DFT results

| Crystal | Symmetry | System | Functional | Remark | Result |
|---|---|---|---|---|---|
| ordered CuBa0.5Sr0.25Ca0.25Bi | C2/m, no. 12 | - | r²SCAN+SOC | doubtful: it includes the strain energy of another functional's geometry | ΔEf -0.61 eV per atom |
| Ba2Pd4ZnIn3 | P-4m2 | - | r²SCAN | - | In 5s electron count per atom (filled states) 1.4; indium 5s band centre (filled states only, Fermi level at zero) -5.56 eV; In 5p electron count per atom (filled states) 2.2; indium 5p band centre (filled states only, Fermi level at zero) -2.35 eV |
| β-tungsten oxide (W10O29) | - | (001) facet, terminated by O over O, WO, O, O, W, O and O | r²SCAN | - | γ_surf 1.10 J/m² |
| 3R-tantalum disulfide | R3m, no. 160 | - | r²SCAN+rVV10 | - | Vzz at the Ta nucleus -17.4 ×10²¹ V/m²; asymmetry parameter of the electric field gradient at Ta 0.11; Ta quadrupolar coupling constant CQ (absolute value) 1335 MHz; maximum tantalum nuclear quadrupole resonance (NQR) frequency 286 MHz |
| Ba6Co6O16F | Cm | - | r²SCAN+U | - | nearest-neighbour Co–O distance 1.77 angstrom; nearest-neighbour Ba–F distance 2.63 angstrom; nearest-neighbour Ba–O distance 2.70 angstrom |
| RhFeLaP2 | I-4m2, no. 119 | - | r²SCAN | - | (ρλ)_max (worst transport axis) 25.0 ×10⁻¹⁶ Ω m² |
| RbGdAgTe3 | Cmcm | - | r²SCAN+rVV10 | - | Vzz at the Rb nucleus 0.85 ×10²¹ V/m²; asymmetry parameter of the electric field gradient at Rb 0.94; Rb quadrupolar coupling constant CQ (absolute value) 2.74 MHz; maximum rubidium nuclear quadrupole resonance (NQR) frequency 1.56 MHz; Vzz at the Ag nucleus -2.33 ×10²¹ V/m²; asymmetry parameter of the electric field gradient at Ag 0.56 |
| Zr2ScN3 | Immm, no. 71 | - | GGA-PBEsol | - | density of states within about 0.2 eV of the Fermi energy 0.263 states/eV per atom; Hill shear modulus 172.9 GPa; modulus of elasticity (Hill average) 422.3 GPa; free-carrier plasma energy averaged over all directions 7.023 eV; ρ0λ averaged over transport directions 9.354 10⁻¹⁶ Ω m²; Poisson's ratio (Voigt–Reuss–Hill average) 0.221 |